Simulation summary

crystal & space group & theory & result \\
\hline
cesium hexafluorobismuthate (CsBiF$_6$) & R$\bar{3}$ & r2SCAN & unit cell volume (hexagonal axes) 451.4 Å³; number of formula units Z 3; volume per atom 18.81 Å³ \\
Cd$_3$(BO$_3$)(PO$_4$) & Pna2$_1$ & r2SCAN & unit cell volume (Z = 4) 598.6 Å³ \\
Y$_2$GeO$_2$ & I4/mmm & r2SCAN+rVV10 & unit cell volume 186.9 Å³; number of atoms in the cell 10 \\
Li$_2$RhGa & F$\bar{4}$3m & PBEsol & unit cell volume (Z = 4) 206.9 Å³; volume per atom 12.93 Å³ \\
Ti$_5$Ta$_2$Co$_2$Zn & P4/mbm & r2SCAN & unit cell volume 312.6 Å³; number of formula units Z 2 \\
Pb$_2$SnZnTe$_4$ & P4/mmm & PBEsol & unit cell volume 243.9 Å³; number of atoms in the cell 8 \\
Rb$_2$PdH$_2$ & I4/mmm & PBEsol & unit cell volume 228.2 Å³; number of formula units Z 2 \\
CsLiMn2Sb2 & I4mm & r2SCAN+rVV10 & unit cell volume 333.8 Å³; number of formula units Z 2; volume per atom 27.82 Å³ \\